Ca₃MgCu₂ [C2/m] was studied in r²SCAN, where its interband ε2 at 3 eV equals 3.2 and its interband ε2 at 5 eV equals 2.9.

Within LDA, Zn₅STe₄ [I-4] is found to have a bulk modulus K of 60 GPa.

Within r2SCAN0, La₃Te₄ [I-43d] is found to have a computed energy band gap of 0.00 eV.

Electron carriers in beta-TeO₂ was studied in HSE06 + SOC, where its S at carrier concentration 1e+18 cm⁻³ and T = 300 K equals -421 μV K⁻¹, its S at carrier concentration 1e+19 cm⁻³ and T = 300 K equals -228 μV K⁻¹ and its S at carrier concentration 1e+20 cm⁻³ and T = 300 K equals -76 μV K⁻¹.

Mg2TaMoO6 [R3] was studied in r2SCAN+U (remark: without LO-TO splitting), where its highest-frequency Γ mode without LO–TO splitting equals 783 cm-1.

When DyNi2B2C (I4/mmm) is measured, the superconducting temperature is 6 K. DyNi2B2C [I4/mmm] was studied in r²SCAN, where its EPC constant λ equals 0.71, its relative contribution of the three lowest phonon branches to λ equals 35 %, its SC transition temperature with 4f magnetism ignored equals 6.8 K, its anisotropic superconducting Tc neglecting 4f magnetic moments equals 12 K, its superconducting transition temperature from the McMillan equation without 4f moments equals 7.8 K and its Allen–Dynes Tc neglecting 4f magnetic moments equals 8.1 K.

LaAsTe [Pnma] was studied in r2SCAN + SOC (remark: The undoped crystal's own electrons and holes change the coefficient by 10 μV/K or more up to 10¹⁸ per cm³ at 300 K, up to 10¹⁹ at 600 K and up to 10²⁰ at 900 K, and the second set's often at heavier doping and lower temperature too. Those values hang on the gap, and on giving electrons and holes the same relaxation time. r2SCAN usually makes a gap too narrow. HSE06 gives these bands a gap of 0.39 eV), where its ratio of electrical conductivity to relaxation time at room temperature without doping equals 0.043 ×10¹⁸ per Ω m s, its ratio of electrical conductivity to relaxation time at 600 K without doping equals 0.79 ×10¹⁸ per Ω m s and its ratio of electrical conductivity to relaxation time at 900 K without doping equals 2.6 ×10¹⁸ per Ω m s.

Within PBEsol+DMFT, Fe2BC [P-6m2] (on the lattice of Ru2BC) is found to have a largest long-lived d-shell local moment in the paramagnetic state of 0.596 Bohr magnetons, a largest equal-time local magnetic moment of any d shell of 1.893 Bohr magnetons and a quasiparticle mass renormalisation of 1.812.